Simulation summary

Within HSE06, FeB (P-6m2) is found to have a unit cell volume of 15.64 Å³ and a number of atoms in the cell of 2.
Within SevenNet-0 (machine-learned potential), SnPb3O8 (Pm) is found to have a conventional cell volume (Z = 1) of 162.8 Å³.
BaAl2TiO6 (P4/mmm) was studied in PBE, where its unit-cell volume (Z = 1) equals 106.5 Å³.
Within r2SCAN+U, RbCr(SO4)2 (P-3) is found to have a unit cell volume of 167.2 Å³, a number of atoms in the cell of 12 and a volume per atom of 13.93 Å³.
Within TM, Ruddlesden-Popper Ba2SnO4 (I4/mmm) is found to have a unit cell volume of 231.0 Å³ and a number of formula units Z of 2.
Cs2KAc3Te6 (C2/m) was studied in HISS+SOC, where its unit cell volume equals 1078 Å³, its number of atoms in the cell equals 24 and its volume per atom equals 44.91 Å³.
Within r2SCAN+rVV10, pyrite-type MgTe2 is found to have a unit cell volume (12 atoms) of 349.4 Å³ and a volume per atom of 29.12 Å³.
Within r2SCAN+rVV10, BaPtP2O7 (Pnna) is found to have a conventional cell volume (44 atoms) of 633.2 Å³.
SrCaSc2O5 (Cmcm) was studied in PBE, where its cell volume equals 475.9 Å³ and its number of atoms in the cell equals 36.
RbKPtI6 (F-43m) was studied in MACE-MPA-0 (machine-learned potential), where its cell volume equals 1518 Å³, its number of atoms in the cell equals 36 and its volume per atom equals 42.17 Å³.
Within r2SCAN+rVV10, Ba2Ni2Si (R-3m) is found to have a cell volume V (hexagonal axes) of 399.8 Å³ and a number of formula units Z of 3.
Within r2SCAN, Sr4Hg3O7 (R-3m) is found to have a unit cell volume (hexagonal axes, Z = 3) of 824.5 Å³.
In3Al2P2Sb3 (Imm2) was studied in PET-OMAD-S (machine-learned potential), where its volume of the unit cell equals 565.5 Å³ and its number of formula units Z equals 2.
In2AlAsSb2 (P3m1) was studied in PET-MAD-S 1.6 (machine-learned potential), where its unit cell volume equals 184.3 Å³, its number of formula units Z equals 1 and its volume per atom equals 30.72 Å³.
K2ZnO2 (Ibam) was studied in HSE06, where its unit-cell volume (20 atoms) equals 338.8 Å³.
Within rVV10, GeH2F2 (C2/m) is found to have a cell volume V (Z = 2) of 137.5 Å³.
Within PBEsol, TaNb2Ru9 (P-3m1) is found to have a volume of the unit cell (Z = 1) of 171.4 Å³.
MgIn2GeN4 (I-42m) was studied in MS1, where its unit cell volume (Z = 2) equals 219.1 Å³ and its volume per atom equals 13.69 Å³.
Within PBE, ordered HfSn0.5Si0.5O4 (I-4m2) is found to have a volume of the unit cell (24 atoms) of 292.1 Å³.
Within PBE, epsilon-CoSi is found to have a cell volume V of 86.89 Å³ and a number of formula units Z of 4.
Within HSE06, Y3InO (Pm-3m) is found to have a unit cell volume of 108.3 Å³, a number of atoms in the cell of 5 and a volume per atom of 21.65 Å³.
Ca5Si2N6 (C2/m) was studied in r2SCAN, where its unit-cell volume (Z = 2) equals 370.2 Å³.
Within r2SCAN, CsCuSe (Cmcm) is found to have a volume of the unit cell of 441.1 Å³, a number of formula units Z of 4 and a volume per atom of 36.75 Å³.
ScTiCu4Ga2 (P4/mmm) was studied in PBEsol, where its volume of the unit cell equals 114.3 Å³ and its number of atoms in the cell equals 8.